Simulation summary

crystal & symmetry & method & remark & result & measured \\
\hline
Na2GeO3 & Cmc21 & r2SCAN+rVV10 & - & crystallographic density D$_{x}$ 3.40 g/cm³; decomposition energy (negative if stable) -51 meV/atom; atomization energy per atom 4.46 eV atom⁻¹ & density 3.31 g/cm³ (orthorhombic) \\
FeMn$_{2}$NbO$_{6}$ & R3 & DFT-r2SCAN & - & maximum on-site magnetic moment 4.00 Bohr magnetons; net magnetization 0.53 T; energy by which FM order is favored over the best competing order -204 meV per magnetic atom & - \\
BaO$_{2}$Te & C2/m & HSEsol & - & computed minimum direct band gap 2.02 eV; crystallographic density D$_{x}$ 5.46 g/cm³; decomposition energy (negative if stable) 88 meV/atom & - \\
Ga$_{2}$PSb & P-4m2 & DFT-PBEsol & doubtful: the gap is so narrow that the bands may be crossed or inverted & computed band gap E$_{g}$ 0.09 eV & - \\